Simulation summary

| Formula | Space group | Theory | Remark | Result |
|---|---|---|---|---|
| AuLaOS | P4/nmm | DFT-PBEsol | - | cell volume 142.4 Å³; number of formula units Z 2 |
| Mg5Cd3S8 | P-42m | DFT-PBEsol | - | cell volume 373.3 Å³; number of formula units Z 1 |
| Ge2O6Ti | C222 | rigid-ion Morse (force field) | - | cell volume (18 atoms) 320.0 Å³ |
| CdO6Sn2Zn | R3 | DFT-PBE | - | cell volume (hexagonal axes) 382.1 Å³; number of formula units Z 3 |
| disodium sulfate-V | - | revPBE | - | cell volume 783.4 Å³; number of atoms in the cell 56 |
| CuOZr6 | P-1 | DFT-r2SCAN | - | cell volume 153.8 Å³; number of atoms in the cell 8 |
| 3R-tantalum disulphide | R3m | DFT (LDA) | - | cell volume (hexagonal axes, 9 atoms) 162.3 Å³ |
| InSn | P6_3/mmc | MACE-MPA-0 (machine-learned potential) | - | cell volume 118.8 Å³; number of atoms in the cell 4 |
| Mn2ScZn4 | I4/mmm | DFT-r2SCAN | not the ground state; doubtful: two programs disagree under PBEsol | cell volume (14 atoms) 217.7 Å³ |
| GaHfRu2 | Immm | r2SCAN+SOC | - | cell volume (Z = 2) 121.1 Å³ |
| LiAuB2C2 | P-3m1 | DFT-PBEsol | - | cell volume 61.73 Å³; number of formula units Z 1; volume per atom 10.29 Å³ |
| CoNi4Pt | P2/m | DFT-HSE06 | doubtful: it relaxed to a cell whose proportions differ from the given one's by over 8% | cell volume 73.05 Å³; number of formula units Z 1; volume per atom 12.18 Å³ |